Simulation summary

Within HSE06+D3(BJ), C6H16O4P2 in P-1 is found to have an effective mass of electrons of 1.07 mₑ.
F8Hg2Pu in C2 was studied in r2SCAN, where its density of states effective mass for electrons equals 13 mₑ, its 300 K effective density of conduction-band states NC equals 1.2e+21 cm⁻³, its spacing of the two lowest conduction bands in the spin channel of the CBM equals 0.10 eV, its separation between Ec↑ and Ec↓ equals 0.56 eV, its mh* equals 6.8 mₑ and its hole density-of-states effective mass equals 7.4 mₑ.
Within PBEsol, Ge2Os2Sc in I4/mmm (remark: without LO-TO splitting) is found to have a highest-frequency Γ mode without LO–TO splitting of 312 cm-1.
Within r2SCAN, CrMn2Ti in P4/mmm is found to have an absorption cross section per unit volume of a small sphere in water from 400 to 700 nm of 15 μm²/μm³ and an absorption cross section per unit volume of a small sphere in water from 700 to 1350 nm of 7.6 μm²/μm³.
CaMgP2Se6 in R3 was studied in r2SCAN+rVV10 and r2SCAN, where its Fröhlich polaron coupling constant for holes equals 1.18, its binding energy E_pol of a hole polaron equals 40 meV and its averaged LO-phonon energy ELO equals 33 meV.
Within LDA, AlGaN3Sc in Imm2 is found to have a lowest zone-centre optic mode frequency (negative when imaginary) of 163.0 cm-1.
BeLi2S4Si in I-4 (temperature: 300) was studied in Boltzmann equation in r2SCAN, where its BTE-calculated mean phonon thermal conductivity κph at 300 K using the r²SCAN functional equals 15.79 W/mK, its κ_lat along the lowest-conductivity axis (T = 300 K, r²SCAN) equals 15.0 W/mK, its lattice thermal conductivity anisotropy ratio κ_max/κ_min at 300 K (BTE, r2SCAN) equals 1.16, its mean relative phonon linewidth at 300 K (BTE, r2SCAN) equals 0.91 % and its relative coherence contribution to the lattice thermal conductivity at 300 K (BTE, r2SCAN) equals 0.77 %.
Ca2O3Sr in P-3m1 (under 3 GPa) was studied in LDA, where its lowest zone-centre optic mode frequency (negative when imaginary) equals 129.7 cm-1, its mean clamped-ion dielectric constant equals 3.920, its static refractive index n(0) averaged over directions equals 1.980 and its signed birefringence (nε − nω) equals 0.002.
Cr2PaNpO8 in C2 was studied in r2SCAN+U, where its energy above hull (E_hull) equals 80 meV atom⁻¹ and its density ρ equals 8.28 g cm⁻³.
Within r2SCAN, BaCaCuSr2 in P4/mmm is found to have a barium electric field gradient (Vzz) of -3.43 ×10²¹ V/m², an asymmetry parameter η of the Ba EFG tensor of 0.00, a Ba quadrupolar coupling constant CQ (absolute value) of 19.6 MHz, a max. NQR freq. (Ba) of 9.80 MHz, a strontium electric field gradient (Vzz) of -5.11 ×10²¹ V/m² and an asymmetry parameter η of the Sr EFG tensor of 0.24.
Within r2SCAN, FePd2 in Pnma is found to have a density ρ of 10.43 g cm⁻³, an energy relative to competing phases of -6 meV atom⁻¹, an energy of cohesion of 4.45 eV/atom and a DOS at the Fermi level of 0.60 per eV per atom.
Au5Ga4Ni in C2/m was studied in r2SCAN, where its nickel electric field gradient (Vzz) equals -1.42 ×10²¹ V/m², its asymmetry parameter η of the Ni EFG tensor equals 0.93, its Ni quadrupolar coupling constant CQ (absolute value) equals 5.57 MHz and its max. NQR freq. (Ni) equals 3.16 MHz.